Computed values

With r2SCAN, we obtain for LaNi₄Sn₂ (#136) a magnetic moment of 0.00 μB per formula unit.